Simulation summary

With DFT (PBEsol), we obtain for Co$_2$NbSi$_2$ [I4/mmm, no. 139] ((100) plane strained biaxially by +1.6%) a density of states within about 0.2 eV of the Fermi energy of 0.508 states/eV per atom, a strain energy per atom of 7.457 meV/atom and an average in-plane stress (σ$_{xx}$ + σ$_{yy}$)/2 (tensile > 0) of 5.821 GPa.
Calculations on Se$_4$V$_2$Zn [C2/m, no. 12] with r2SCAN meta-GGA yield a density of states within about 0.2 eV of the Fermi energy of 0.443 states/eV per atom.